DFT results

| compound | symmetry | method | result |
|---|---|---|---|
| BiK₃O₉Ta₂ | P3̄m1 | MACE-MPA-0 (machine-learned potential) | unit-cell volume 207.7 Å³; number of atoms in the cell 15 |
| AlCu₁₀GaHg₄ | Cmmm | PET-OMAD-S (machine-learned potential) | unit-cell volume 443.4 Å³; number of formula units Z 2 |
| hexagonal tungsten silicide | - | GGA-PBEsol | unit-cell volume (9 atoms) 119.7 Å³ |
| AlB₃W | Cm | SevenNet-0 (machine-learned potential) | unit-cell volume (Z = 2) 102.9 Å³; volume per atom 10.29 Å³ |